When Ba6Sb3IBr2 (space group C2/m) is calculated with r2SCAN+rVV10, the distance to the convex hull is 29 meV atom⁻¹, the E_coh per atom is 3.93 eV atom⁻¹, the mass per unit volume is 4.76 g/cm³ and the ΔEf with SOC is -1.746 eV atom⁻¹.
When FeCoB2 (space group Amm2) (+3% biaxial strain in the (100) plane, other dimensions held) is calculated with GGA-PBEsol (remark: doubtful: a reported test of magnetic order or of stability may not show what is said of it), the largest single-site spin moment (m_max) is 1.069 μB.